Tl₂O [P3̄m1] by HSE06 with spin-orbit coupling -> offset of the lowest direct bandgap above the fundamental bandgap (HSE06 hybrid functional with spin–orbit interaction) 0.25 eV, HSE06 energy gap without minus with spin-orbit interaction 0.10 eV